Simulation summary

- PtAl (space group C2/m): r2SCAN mean Bader basin volume (Pt) 24.0 Å³, mean Bader basin volume (Al) 5.2 Å³
- SrCaPd2P2 (space group P-3m1): r2SCAN mean Bader basin volume (Sr) 18.5 Å³, mean Bader basin volume (Ca) 13.6 Å³, mean Bader basin volume (Pd) 22.8 Å³, mean Bader basin volume (P) 24.0 Å³
- W3BaO9 (space group Pmma, No. 51): r2SCAN+U mean Bader basin volume (Ba) 23.2 Å³, mean Bader basin volume (W) 9.4 Å³, mean Bader basin volume (O) 14.2 Å³
- C13H13NO2S (space group P-1, No. 2): r2SCAN+rVV10 mean Bader basin volume (C) 9.1 Å³, mean Bader basin volume (H) 6.6 Å³, mean Bader basin volume (O) 15.5 Å³, mean Bader basin volume (N) 10.8 Å³, mean Bader basin volume (S) 27.5 Å³
- Zn12Tb (space group I4/mmm, No. 139): r2SCAN mean Bader basin volume (Tb) 17.6 Å³, mean Bader basin volume (Zn) 14.9 Å³
- Sn3IrLa3 (space group C2/m, No. 12): r2SCAN mean Bader basin volume (La) 25.2 Å³, mean Bader basin volume (Ir) 28.5 Å³, mean Bader basin volume (Sn) 32.3 Å³
- Co19La5 (space group R-3m, No. 166): r2SCAN mean Bader basin volume (La) 19.8 Å³, mean Bader basin volume (Co) 14.0 Å³
- Na2WS4 (space group I-42m): r2SCAN+rVV10 mean Bader basin volume (Na) 10.2 Å³, mean Bader basin volume (W) 14.5 Å³, mean Bader basin volume (S) 34.8 Å³
- Pd2GeAs (space group Pmc21, No. 26): r2SCAN mean Bader basin volume (Pd) 16.7 Å³, mean Bader basin volume (Ge) 15.7 Å³, mean Bader basin volume (As) 17.5 Å³
- La8AsP3Te4 (space group R-3m, No. 166): r2SCAN+rVV10 mean Bader basin volume (La) 23.6 Å³, mean Bader basin volume (As) 35.1 Å³, mean Bader basin volume (P) 33.4 Å³, mean Bader basin volume (Te) 42.1 Å³
- C6H8N2O2 (space group P-1): r2SCAN+rVV10 mean Bader basin volume (C) 7.6 Å³, mean Bader basin volume (H) 5.1 Å³, mean Bader basin volume (O) 17.8 Å³, mean Bader basin volume (N) 13.6 Å³
- Y2Ag3SbSe6 (space group C2/m): r2SCAN mean Bader basin volume (Ag) 19.9 Å³, mean Bader basin volume (Y) 15.3 Å³, mean Bader basin volume (Sb) 22.0 Å³, mean Bader basin volume (Se) 29.4 Å³
- VInK2I6 (space group R3, No. 146): r2SCAN+U+rVV10 mean Bader basin volume (K) 24.2 Å³, mean Bader basin volume (In) 22.4 Å³, mean Bader basin volume (V) 13.8 Å³, mean Bader basin volume (I) 50.5 Å³
- C18H12MnN2O4 (space group P-1, No. 2): r2SCAN+rVV10 mean Bader basin volume (N) 13.9 Å³, mean Bader basin volume (H) 6.3 Å³, mean Bader basin volume (Mn) 10.6 Å³, mean Bader basin volume (C) 10.3 Å³, mean Bader basin volume (O) 16.5 Å³
- Rb2CuBr3 (space group Pnma): r2SCAN+rVV10 mean Bader basin volume (Rb) 27.6 Å³, mean Bader basin volume (Cu) 16.2 Å³, mean Bader basin volume (Br) 39.0 Å³
- ZnIr5Mg2B2 (space group P4/mbm, No. 127): r2SCAN mean Bader basin volume (Mg) 5.1 Å³, mean Bader basin volume (Ir) 19.2 Å³, mean Bader basin volume (Zn) 10.0 Å³, mean Bader basin volume (B) 6.2 Å³
- C14H12CuN2O10 (space group P-1): r2SCAN+rVV10 mean Bader basin volume (N) 12.4 Å³, mean Bader basin volume (H) 3.7 Å³, mean Bader basin volume (Cu) 9.8 Å³, mean Bader basin volume (C) 8.4 Å³, mean Bader basin volume (O) 16.9 Å³
- Zn3Tb (space group Pnma, No. 62): r2SCAN mean Bader basin volume (Tb) 17.8 Å³, mean Bader basin volume (Zn) 18.1 Å³
- BiSnAg6 (space group Pmm2, No. 25): r2SCAN mean Bader basin volume (Ag) 18.6 Å³, mean Bader basin volume (Sn) 21.6 Å³, mean Bader basin volume (Bi) 24.7 Å³
- ZnRu5V4 (space group P4/mmm, No. 123): r2SCAN mean Bader basin volume (V) 9.1 Å³, mean Bader basin volume (Ru) 17.2 Å³, mean Bader basin volume (Zn) 11.3 Å³
- Mg14NbSb (space group P-6m2): r2SCAN mean Bader basin volume (Mg) 15.6 Å³, mean Bader basin volume (Nb) 79.2 Å³, mean Bader basin volume (Sb) 50.0 Å³
- In2KRb3I6 (space group C2/m, No. 12): r2SCAN+rVV10 mean Bader basin volume (Rb) 30.4 Å³, mean Bader basin volume (K) 23.0 Å³, mean Bader basin volume (In) 33.7 Å³, mean Bader basin volume (I) 59.6 Å³
- lead indium tantalate (Pb2InTaO6) (space group C2/m, No. 12): r2SCAN mean Bader basin volume (Pb) 19.8 Å³, mean Bader basin volume (In) 11.1 Å³, mean Bader basin volume (Ta) 8.9 Å³, mean Bader basin volume (O) 12.9 Å³
- Au4Ag2La3 (space group C2/m, No. 12): r2SCAN mean Bader basin volume (La) 22.2 Å³, mean Bader basin volume (Ag) 22.5 Å³, mean Bader basin volume (Au) 26.9 Å³
- Al5RhRu4 (space group P4/mmm, No. 123): r2SCAN mean Bader basin volume (Ru) 21.6 Å³, mean Bader basin volume (Rh) 21.2 Å³, mean Bader basin volume (Al) 4.9 Å³
- Zn4Sr3 (space group Immm, No. 71): r2SCAN mean Bader basin volume (Sr) 23.5 Å³, mean Bader basin volume (Zn) 32.7 Å³
- GaSrS3 (space group P-1, No. 2): r2SCAN mean Bader basin volume (Sr) 19.8 Å³, mean Bader basin volume (Ga) 12.3 Å³, mean Bader basin volume (S) 29.3 Å³
- SnPd8Te2 (space group Cm, No. 8): r2SCAN mean Bader basin volume (Pd) 16.9 Å³, mean Bader basin volume (Sn) 16.5 Å³, mean Bader basin volume (Te) 19.1 Å³
- KHfCO7P (space group P21, No. 4): r2SCAN mean Bader basin volume (K) 22.0 Å³, mean Bader basin volume (Hf) 10.2 Å³, mean Bader basin volume (C) 3.4 Å³, mean Bader basin volume (P) 2.7 Å³, mean Bader basin volume (O) 17.3 Å³
- La2PdAl4Ge2 (space group I4/mmm): r2SCAN mean Bader basin volume (La) 24.3 Å³, mean Bader basin volume (Pd) 35.2 Å³, mean Bader basin volume (Al) 10.9 Å³, mean Bader basin volume (Ge) 30.9 Å³
- Cu2SrBaAs4 (space group Amm2, No. 38): r2SCAN mean Bader basin volume (Ba) 25.1 Å³, mean Bader basin volume (Sr) 19.1 Å³, mean Bader basin volume (Cu) 14.6 Å³, mean Bader basin volume (As) 25.7 Å³
- URbO3Cl (space group P21/m, No. 11): r2SCAN mean Bader basin volume (Rb) 27.1 Å³, mean Bader basin volume (U) 15.2 Å³, mean Bader basin volume (O) 16.6 Å³, mean Bader basin volume (Cl) 32.8 Å³